r2SCAN predicts that Hf5ZrN6 (C2/m) has an average volume per atom of 11.7 A^3/atom.
r2SCAN predicts that TlPbI2Br (Pmmm) (at 2 GPa) has a calculated min. direct gap of 1.685 eV.
LAK gives Sc5InN6 (P-3m1) (remark: doubtful: it includes the strain energy of another functional's geometry) an E_f of -1.73 eV per atom.
r2SCAN predicts that La3Zn2Al (P4/mmm) has an average volume per atom of 26.9 A^3/atom.